Computed values

SnAgAsTe₃ (P2₁/m) was studied in r²SCAN+rVV10, where its 4s orbital population per As atom (occupied states) equals 1.9, its band center ε_4s − E_VBM of occupied As states equals -10.75 eV, its 4p orbital population per As atom (occupied states) equals 3.0, its band center ε_4p − E_VBM of occupied As states equals -4.00 eV, its 5s orbital population per Te atom (occupied states) equals 1.8 and its band center ε_5s − E_VBM of occupied Te states equals -11.08 eV.

Ru₂Ta₂Y (I4/mmm) was studied in r²SCAN, where its 4d orbital population per Y atom (occupied states) equals 1.9, its Y 4d-band center vs. EF (occupied states) equals -2.13 eV, its 5d orbital population per Ta atom (occupied states) equals 3.9, its Ta 5d-band center vs. EF (occupied states) equals -2.45 eV, its 4d orbital population per Ru atom (occupied states) equals 7.3 and its Ru 4d-band center vs. EF (occupied states) equals -2.76 eV.

La₅CTe₄ (I4) was studied in r²SCAN+rVV10, where its 5d orbital population per La atom (occupied states) equals 2.1, its 4f orbital population per La atom (occupied states) equals 0.2, its La 4f-band center vs. EF (occupied states) equals -2.21 eV, its 2p orbital population per C atom (occupied states) equals 3.1, its C 2p-band center vs. EF (occupied states) equals -1.88 eV and its 5s orbital population per Te atom (occupied states) equals 1.6.

Within r²SCAN+rVV10, RhCuAg₂Cl₆ (P1) is found to have a 3p orbital population per Cl atom (occupied states) of 5.4 and a band center ε_3p − E_VBM of occupied Cl states of -3.69 eV.

MnBC₅O₅Cl₂ (Fdd2) was studied in r²SCAN+U+rVV10, where its 3d orbital population per Mn atom (occupied states) equals 6.0, its band center ε_3d − E_VBM of occupied Mn states equals -1.23 eV, its 2p orbital population per B atom (occupied states) equals 1.6, its band center ε_2p − E_VBM of occupied B states equals -2.95 eV, its 2p orbital population per C atom (occupied states) equals 2.1 and its band center ε_2p − E_VBM of occupied C states equals -5.15 eV.

Within r²SCAN+rVV10, C11H11CuNO7 (P-1) is found to have a 2p orbital population per C atom (occupied states) of 2.5, a band center ε_2p − E_VBM of occupied C states of -5.28 eV, a 2p orbital population per O atom (occupied states) of 4.8 and a band center ε_2p − E_VBM of occupied O states of -4.03 eV.

Within r²SCAN+rVV10, BiCd₂KCsSb (P3m1) is found to have a 5p orbital population per Cs atom (occupied states) of 6.0, a Cs 5p-band center vs. EF (occupied states) of -9.45 eV, a 3p orbital population per K atom (occupied states) of 6.0, a K 3p-band center vs. EF (occupied states) of -14.62 eV, a 4d orbital population per Cd atom (occupied states) of 10 and a Cd 4d-band center vs. EF (occupied states) of -9.03 eV.

Within r²SCAN, Pd₂Ca₃P₄ (C2/m) is found to have a 4d orbital population per Pd atom (occupied states) of 9.4, a Pd 4d-band center vs. EF (occupied states) of -3.55 eV, a 3p orbital population per P atom (occupied states) of 4.1 and a P 3p-band center vs. EF (occupied states) of -3.72 eV.

C14H12CoN4O5 (C2/m) was studied in r²SCAN+rVV10, where its 3d orbital population per Co atom (occupied states) equals 7.2, its band center ε_3d − E_VBM of occupied Co states equals -1.98 eV, its 2p orbital population per C atom (occupied states) equals 2.5, its band center ε_2p − E_VBM of occupied C states equals -6.53 eV, its 2p orbital population per O atom (occupied states) equals 4.8 and its band center ε_2p − E_VBM of occupied O states equals -5.01 eV.

Mg2RhGe (R3m) was studied in r²SCAN, where its 4d orbital population per Rh atom (occupied states) equals 8.7, its Rh 4d-band center vs. EF (occupied states) equals -2.53 eV, its 4s orbital population per Ge atom (occupied states) equals 1.6, its Ge 4s-band center vs. EF (occupied states) equals -9.17 eV, its 4p orbital population per Ge atom (occupied states) equals 3.6 and its Ge 4p-band center vs. EF (occupied states) equals -3.31 eV.

ZnPtCaSi₂ (I4̄m2) was studied in r²SCAN, where its 5d orbital population per Pt atom (occupied states) equals 9.1, its Pt 5d-band center vs. EF (occupied states) equals -4.00 eV, its 3d orbital population per Zn atom (occupied states) equals 9.9, its Zn 3d-band center vs. EF (occupied states) equals -7.85 eV, its 3p orbital population per Si atom (occupied states) equals 3.5 and its Si 3p-band center vs. EF (occupied states) equals -3.61 eV.

Within r²SCAN, PtRh₃Sr₂Sb₄ (P4̄m2) is found to have a 5p orbital population per Sb atom (occupied states) of 3.6 and a Sb 5p-band center vs. EF (occupied states) of -3.71 eV.

IrRu (P6̄m2) was studied in r²SCAN, where its 4d orbital population per Ru atom (occupied states) equals 7.2, its Ru 4d-band center vs. EF (occupied states) equals -3.44 eV, its 5d orbital population per Ir atom (occupied states) equals 7.8 and its Ir 5d-band center vs. EF (occupied states) equals -4.23 eV.

Within r²SCAN, AlWZr (Imma) is found to have a 4d orbital population per Zr atom (occupied states) of 3.0, a Zr 4d-band center vs. EF (occupied states) of -1.75 eV, a 5d orbital population per W atom (occupied states) of 5.1, a W 5d-band center vs. EF (occupied states) of -2.18 eV, a 3p orbital population per Al atom (occupied states) of 2.4 and an Al 3p-band center vs. EF (occupied states) of -3.07 eV.

Cu3As (Pmmn) was studied in r²SCAN, where its 3d orbital population per Cu atom (occupied states) equals 9.7, its Cu 3d-band center vs. EF (occupied states) equals -3.40 eV, its 4s orbital population per As atom (occupied states) equals 1.8, its As 4s-band center vs. EF (occupied states) equals -11.78 eV, its 4p orbital population per As atom (occupied states) equals 4.1 and its As 4p-band center vs. EF (occupied states) equals -4.75 eV.

Within r²SCAN, C15 Rh₂Gd is found to have a 5d orbital population per Gd atom (occupied states) of 2.1, a Gd 5d-band center vs. EF (occupied states) of -2.60 eV, a 4f orbital population per Gd atom (occupied states) of 7.1, a Gd 4f-band center vs. EF (occupied states) of -5.07 eV, a 4d orbital population per Rh atom (occupied states) of 8.3 and a Rh 4d-band center vs. EF (occupied states) of -2.52 eV.

Within r²SCAN, RuTiAs (P6̄2m) is found to have a 4p orbital population per As atom (occupied states) of 3.6 and an As 4p-band center vs. EF (occupied states) of -5.07 eV.

Pt₂ZrMgSb₂ (I4̄2d) was studied in r²SCAN, where its 5p orbital population per Sb atom (occupied states) equals 3.8 and its band center ε_5p − E_VBM of occupied Sb states equals -3.97 eV.

C₁₈H₄₈GeSi₃Sn (R3) was studied in r²SCAN+rVV10, where its 5s orbital population per Sn atom (occupied states) equals 1.2, its band center ε_5s − E_VBM of occupied Sn states equals -5.76 eV, its 5p orbital population per Sn atom (occupied states) equals 2.0, its 4s orbital population per Ge atom (occupied states) equals 1.3, its band center ε_4s − E_VBM of occupied Ge states equals -7.33 eV and its 4p orbital population per Ge atom (occupied states) equals 3.1.

Within r²SCAN, TaRh2Pt6 (P42/mnm) is found to have a 5d orbital population per Ta atom (occupied states) of 3.7, a Ta 5d-band center vs. EF (occupied states) of -3.87 eV, a 4d orbital population per Rh atom (occupied states) of 8.2, a Rh 4d-band center vs. EF (occupied states) of -2.76 eV, a 5d orbital population per Pt atom (occupied states) of 8.9 and a Pt 5d-band center vs. EF (occupied states) of -3.73 eV.

Within r²SCAN, InPd₃Mg₂ (P3̄m1) is found to have a 4d orbital population per Pd atom (occupied states) of 9.5, a Pd 4d-band center vs. EF (occupied states) of -3.22 eV, a 5s orbital population per In atom (occupied states) of 1.2, an In 5s-band center vs. EF (occupied states) of -6.40 eV, a 5p orbital population per In atom (occupied states) of 2.6 and an In 5p-band center vs. EF (occupied states) of -3.28 eV.

Within r²SCAN, Pt₂Y₂La (P4/mbm) is found to have a 5d orbital population per Pt atom (occupied states) of 9.0 and a Pt 5d-band center vs. EF (occupied states) of -3.52 eV.

Within r²SCAN+rVV10, C₁₆H₂₄Br₂O₈ (P1̄) is found to have a 4p orbital population per Br atom (occupied states) of 5.0 and a band center ε_4p − E_VBM of occupied Br states of -2.90 eV.

elpasolite LaNaCs₂F₆ (Fm3̄m) was studied in r²SCAN, where its 5p orbital population per Cs atom (occupied states) equals 5.9, its band center ε_5p − E_VBM of occupied Cs states equals -4.62 eV, its 5d orbital population per La atom (occupied states) equals 1.0, its band center ε_5d − E_VBM of occupied La states equals -1.34 eV, its 4f orbital population per La atom (occupied states) equals 0.2 and its band center ε_4f − E_VBM of occupied La states equals -0.48 eV.